Calculated properties

Crystal & Symmetry & System & Method & Remark & Result \\
\hline
CN & Pnnm & at 300 K & r2SCAN & - & κ_lat (a axis) 360 W m⁻¹ K⁻¹; lattice thermal conductivity along [010] 310 W m⁻¹ K⁻¹; lattice thermal conductivity along the c axis 770 W m⁻¹ K⁻¹ \\
GaCrSe3 & Pnma & at 300 K & r2SCAN & - & κ_lat (a axis) 5.2 W m⁻¹ K⁻¹; lattice thermal conductivity along [010] 19 W m⁻¹ K⁻¹; lattice thermal conductivity along the c axis 5.8 W m⁻¹ K⁻¹ \\
Rb3Sc3HfSe8 & R-3m & at 600 K & r2SCAN+rVV10 & - & κ_lat (a axis) 1.2 W m⁻¹ K⁻¹; lattice thermal conductivity along [010] 1.2 W m⁻¹ K⁻¹; lattice thermal conductivity along the c axis 0.69 W m⁻¹ K⁻¹ \\
Li2O5Si2 & No. 37 & at 300 K & r2SCAN & - & κ_lat (a axis) 8.4 W m⁻¹ K⁻¹; lattice thermal conductivity along [010] 6.6 W m⁻¹ K⁻¹; lattice thermal conductivity along the c axis 11 W m⁻¹ K⁻¹ \\
CsBa2SnS4Cl & I4/mcm & at 600 K & r2SCAN+rVV10 & - & phonon thermal conductivity 0.65 W m⁻¹ K⁻¹; κ_L (isotopically pure) 0.66 W m⁻¹ K⁻¹; lattice thermal conductivity κ_L for 100 nm grains 0.58 W m⁻¹ K⁻¹; thermal diffusivity α (lattice only) 0.48 mm²/s; isochoric volumetric heat capacity 1.36 MJ/(m³ K); anharmonic phonon linewidth as a percentage of phonon frequency (weighted by heat capacity) 7.5 \\
Fe14O15 & No. 2 & at 300 K & r2SCAN+U & - & phonon thermal conductivity 5.7 W m⁻¹ K⁻¹; κ_L (isotopically pure) 5.7 W m⁻¹ K⁻¹; lattice thermal conductivity κ_L for 100 nm grains 4.0 W m⁻¹ K⁻¹; thermal diffusivity α (lattice only) 1.7 mm²/s; isochoric volumetric heat capacity 3.32 MJ/(m³ K); anharmonic phonon linewidth as a percentage of phonon frequency (weighted by heat capacity) 3.2 \\
As2CuLa2MnO2 & No. 115 & at 300 K & r2SCAN & metallic, and in good metals electrons carry most of the heat; the lattice part leaves out scattering by electrons, so may be too high & κ_lat (a axis) 7.8 W m⁻¹ K⁻¹; lattice thermal conductivity along [010] 7.8 W m⁻¹ K⁻¹; lattice thermal conductivity along the c axis 2.6 W m⁻¹ K⁻¹ \\
BaTe4Y2 & No. 63 & at 600 K & r2SCAN+rVV10 & - & phonon thermal conductivity 0.65 W m⁻¹ K⁻¹; κ_L (isotopically pure) 0.66 W m⁻¹ K⁻¹; lattice thermal conductivity κ_L for 100 nm grains 0.60 W m⁻¹ K⁻¹; thermal diffusivity α (lattice only) 0.56 mm²/s; isochoric volumetric heat capacity 1.16 MJ/(m³ K); anharmonic phonon linewidth as a percentage of phonon frequency (weighted by heat capacity) 6.0 \\
AgBaScSe3 & No. 11 & at 300 K & r2SCAN+rVV10 & - & κ_lat (a axis) 1.1 W m⁻¹ K⁻¹; lattice thermal conductivity along [010] 1.9 W m⁻¹ K⁻¹; lattice thermal conductivity along the c axis 1.2 W m⁻¹ K⁻¹ \\
TaRhGe & F-43m & at 300 K & r2SCAN & - & phonon thermal conductivity 28 W m⁻¹ K⁻¹; κ_L (isotopically pure) 30 W m⁻¹ K⁻¹; lattice thermal conductivity κ_L for 100 nm grains 14 W m⁻¹ K⁻¹; thermal diffusivity α (lattice only) 13 mm²/s; isochoric volumetric heat capacity 2.23 MJ/(m³ K); anharmonic phonon linewidth as a percentage of phonon frequency (weighted by heat capacity) 0.35 \\
Al10Mn3 & No. 194 & at 600 K & r2SCAN & metallic, and in good metals electrons carry most of the heat; the lattice part leaves out scattering by electrons, so may be too high & κ_lat (a axis) 3.0 W m⁻¹ K⁻¹; lattice thermal conductivity along [010] 3.0 W m⁻¹ K⁻¹; lattice thermal conductivity along the c axis 3.0 W m⁻¹ K⁻¹ \\
Cu2HgSiTe3Se & Cm & at 300 K & r2SCAN+rVV10 & - & κ_lat (a axis) 1.9 W m⁻¹ K⁻¹; lattice thermal conductivity along [010] 1.8 W m⁻¹ K⁻¹; lattice thermal conductivity along the c axis 1.6 W m⁻¹ K⁻¹ \\
CoF6Mg & No. 148 & at 300 K & r2SCAN+U & - & phonon thermal conductivity 8.7 W m⁻¹ K⁻¹; κ_L (isotopically pure) 8.7 W m⁻¹ K⁻¹; lattice thermal conductivity κ_L for 100 nm grains 6.4 W m⁻¹ K⁻¹; thermal diffusivity α (lattice only) 3.0 mm²/s; isochoric volumetric heat capacity 2.91 MJ/(m³ K); anharmonic phonon linewidth as a percentage of phonon frequency (weighted by heat capacity) 2.1 \\
h-MnO3Y & No. 185 & at 600 K & r2SCAN+U & - & phonon thermal conductivity 5.1 W m⁻¹ K⁻¹; κ_L (isotopically pure) 5.1 W m⁻¹ K⁻¹; lattice thermal conductivity κ_L for 100 nm grains 3.7 W m⁻¹ K⁻¹; thermal diffusivity α (lattice only) 1.6 mm²/s; isochoric volumetric heat capacity 3.11 MJ/(m³ K); anharmonic phonon linewidth as a percentage of phonon frequency (weighted by heat capacity) 5.3 \\